{"formula": "TaTiMo10", "sg": "P-1", "xc": "r2SCAN meta-GGA", "frequency of the lowest Γ-point optical mode (negative values denote imaginary frequencies) [cm⁻¹]": 134.1}
{"formula": "CH4N2S", "sg": "No. 14", "case": "at 8 GPa", "xc": "vdW-DF3-opt1", "calculated Eg [eV]": 3.55}
{"formula": "Sc2NiAs", "sg": "No. 38", "xc": "r2SCAN meta-GGA", "interband imaginary permittivity ε″ at 3 eV": 10, "interband imaginary permittivity ε″ at 5 eV": 8.6}
{"formula": "Ru2Al3", "sg": "No. 139", "xc": "r2SCAN meta-GGA", "shear modulus G [GPa]": 121, "modulus of elasticity [GPa]": 300, "lateral contraction ratio ν": 0.24, "D_calc [g cm⁻³]": 6.95, "inverse volume compressibility [GPa]": 195, "AU": 0.06}
{"formula": "Hf3GaC", "sg": "No. 63", "case": "Mn substituting for Hf (14-fold site), 16.7% Mn", "xc": "DFT (PBEsol)", "a [angstrom]": 3.271, "lattice constant b [angstrom]": 11.46, "c [angstrom]": 8.396, "average bond length at the dopant site (2 nearest neighbors) [angstrom]": 2.055, "change in average atomic volume [%]": -5.283}
{"formula": "Ni2Cr2Ge2O9", "sg": "No. 165", "case": "(01-12) surface plane", "xc": "r2SCAN meta-GGA", "surface ionization potential (IP) [eV]": 5.56}
{"formula": "AuAs2", "sg": "No. 15", "xc": "r2SCAN meta-GGA", "net magnetization [μB per atom]": 0.00}
{"formula": "Pb2Zn4S5Se", "sg": "R3m", "xc": "HSE06 hybrid DFT", "average volume per atom [Å^3/atom]": 24.8}